Computed values

compound & symmetry & theory & result \\
\hline
Au2PtPd2Mn2 & C2/m & r2SCAN & ⟨V_Bader⟩(Mn) 10.8 Å^3; ⟨V_Bader⟩(Pd) 16.3 Å^3; ⟨V_Bader⟩(Pt) 19.3 Å^3; ⟨V_Bader⟩(Au) 18.0 Å^3 \\
SnCuPd & I4mm & r2SCAN & ⟨V_Bader⟩(Pd) 17.7 Å^3; ⟨V_Bader⟩(Cu) 12.8 Å^3; ⟨V_Bader⟩(Sn) 17.7 Å^3 \\
Cr4N & I41md & r2SCAN & ⟨V_Bader⟩(Cr) 12.8 Å^3; ⟨V_Bader⟩(N) 9.4 Å^3 \\
K2NiF4-type ZnRb2F4 & I4/mmm & r2SCAN & ⟨V_Bader⟩(Rb) 24.6 Å^3; ⟨V_Bader⟩(Zn) 8.5 Å^3; ⟨V_Bader⟩(F) 14.6 Å^3 \\
AuPt3B & C2/m & r2SCAN & ⟨V_Bader⟩(Pt) 16.6 Å^3; ⟨V_Bader⟩(Au) 17.7 Å^3; ⟨V_Bader⟩(B) 5.7 Å^3 \\
C9H8ClN9O6 & P-1 & r2SCAN+rVV10 & ⟨V_Bader⟩(C) 8.8 Å^3; ⟨V_Bader⟩(H) 3.8 Å^3; ⟨V_Bader⟩(O) 15.4 Å^3; ⟨V_Bader⟩(N) 11.0 Å^3; ⟨V_Bader⟩(Cl) 34.7 Å^3 \\
HfBa3P3 & P21/c & r2SCAN+rVV10 & ⟨V_Bader⟩(Ba) 30.1 Å^3; ⟨V_Bader⟩(Hf) 17.3 Å^3; ⟨V_Bader⟩(P) 39.3 Å^3 \\
ZnPdLaSi2 & I-4m2 & r2SCAN & ⟨V_Bader⟩(La) 21.0 Å^3; ⟨V_Bader⟩(Pd) 19.9 Å^3; ⟨V_Bader⟩(Zn) 14.1 Å^3; ⟨V_Bader⟩(Si) 18.1 Å^3 \\
C12H28Cl2CuN4O2 & P-1 & r2SCAN+rVV10 & ⟨V_Bader⟩(N) 10.6 Å^3; ⟨V_Bader⟩(H) 5.8 Å^3; ⟨V_Bader⟩(Cu) 11.0 Å^3; ⟨V_Bader⟩(C) 7.3 Å^3; ⟨V_Bader⟩(O) 14.2 Å^3; ⟨V_Bader⟩(Cl) 31.8 Å^3 \\
Pt12Ga3Sb & P4/mmm & r2SCAN & ⟨V_Bader⟩(Pt) 16.6 Å^3; ⟨V_Bader⟩(Ga) 10.3 Å^3; ⟨V_Bader⟩(Sb) 14.7 Å^3 \\
CrPdGeO6 & P42nm & r2SCAN & ⟨V_Bader⟩(Pd) 10.6 Å^3; ⟨V_Bader⟩(Cr) 6.8 Å^3; ⟨V_Bader⟩(Ge) 6.1 Å^3; ⟨V_Bader⟩(O) 10.8 Å^3 \\
PdFe3As8 & P2/m & r2SCAN & ⟨V_Bader⟩(Fe) 10.9 Å^3; ⟨V_Bader⟩(Pd) 16.0 Å^3; ⟨V_Bader⟩(As) 18.1 Å^3 \\